* NiIr3 (space group Imm2): DFT (r2SCAN) bare Drude plasma energy 5.89 eV, lowest principal unscreened plasma frequency 4.79 eV, plasmonic quality factor −ε1/ε2 at 633 nm 0.29, total solar absorptance of an opaque surface 28 %, daylight transmission at 10 nm thickness 11 %, spectral width of the indefinite-permittivity range 0.00 eV
* magnesium iridium boride MgIrB4 (space group Pbam): DFT (r2SCAN) bare Drude plasma energy 2.58 eV, lowest principal unscreened plasma frequency 2.30 eV, lowest plasmon excitation energy 22.80 eV, total solar absorptance of an opaque surface 62 %, daylight transmission at 10 nm thickness 34 %, spectral width of the indefinite-permittivity range 0.00 eV
* Zr-V-Fe compound ZrVFe4 (space group F-43m): DFT (r2SCAN) bare Drude plasma energy 3.48 eV, lowest plasmon excitation energy 9.46 eV, plasmonic quality factor −ε1/ε2 at 633 nm 0.11, total solar absorptance of an opaque surface 39 %, daylight transmission at 10 nm thickness 18 %, mean ε2 over 800–2500 nm (interband only, no Drude term) 44
* iron cobalt phosphide FeCoP (space group P-62m): DFT (r2SCAN) bare Drude plasma energy 2.29 eV, lowest principal unscreened plasma frequency 2.00 eV, lowest plasmon excitation energy 23.41 eV, total solar absorptance of an opaque surface 45 %, daylight transmission at 10 nm thickness 19 %, spectral width of the indefinite-permittivity range 0.00 eV